| formula | space group | method | remark | formation energy per atom [eV/atom] |
|---|---|---|---|---|
| Mn4NbTi3 | Pmmm | DFT (r2SCAN) | doubtful: it includes the strain energy of another functional's geometry | -0.04 |
| AgZnSr | P-6m2 | PET-OMat-S (machine-learned potential) | - | -0.30 |
| Ga2SSe2 | R3m | r2SCAN+D3(BJ) | - | -0.59 |
| Sn2BaI6 | R-3m | r2SCAN+rVV10 | - | -1.26 |
| PuU2PaAs4 | P2/m | DFT (r2SCAN) | - | -1.26 |
| Ti3TaMo | C2/m | DFT (r2SCAN) | - | -0.03 |
| MnTlFrF5 | Pmmm | r2SCAN+rVV10 | - | -2.74 |
| AlAgPtCu | F-43m | SevenNet-l3i5 (machine-learned potential) | - | -0.29 |
| GaAl3Ba2O8 | P1 | hybrid DFT (HSE06) | - | -2.95 |
| Ac5SrSe8 | I-4 | r2SCAN+rVV10 | - | -2.36 |
| YNiCu2 | Cmcm | DFT (r2SCAN) | - | -0.23 |
| AlGaPd2Ag4 | P-6m2 | r2SCAN-L | doubtful: it includes the strain energy of another functional's geometry | -0.18 |
| HgLiAgSiSe4 | I-4 | hybrid DFT (HSE06) | - | -0.60 |
| ordered GaSe0.5S0.5 | P-3m1 | rev-vdW-DF2 | - | -0.63 |
| Rh2Fe | I4/mmm | DFT (r2SCAN) | - | -0.08 |
| SmScSe3 | Cmcm | DFT (r2SCAN) | - | -2.09 |
| CrFe2I8 | Cm | r2SCAN+U+rVV10 | - | -0.34 |
| NbTi5C3 | C2/m | DFT (r2SCAN) | - | -0.71 |
| Y4AsS3 | Pm-3m | DFT (r2SCAN) | - | -2.17 |
| NiPrSi | P4/nmm | DFT-PBEsol | - | -0.72 |
| CrSiTe3 | R-3 | r2SCAN+rVV10 | - | -0.33 |
| ZnLa2N2 | I4/mmm | DFT (r2SCAN) | - | -1.12 |
| RuRh2Pd | R-3m | DFT (r2SCAN) | - | 0.02 |
| RuAl2 | Fm-3m | SCAN+rVV10 | - | -0.44 |
| La6P2SeS3 | C2/m | r2SCAN+rVV10 | - | -2.26 |
| Zn2SiF6 | Pa-3 | hybrid DFT (HSE06) | - | -2.65 |
| SnLa6Te5 | C2/m | r2SCAN+rVV10 | - | -1.73 |
| BaKSb | P-62m | hybrid DFT (HSE06) | - | -0.88 |
| CeRbS2 | R-3m | r2SCAN+rVV10 | - | -2.13 |
| Hf4InAl | P-6m2 | r2SCAN+SOC | - | -0.23 |
| SnRhRuTi | F-43m | PET-MAD-S 1.6 (machine-learned potential) | - | -0.68 |
| quadruple perovskite Mn4Cu3PrO12 | - | r2SCAN+U | - | -1.84 |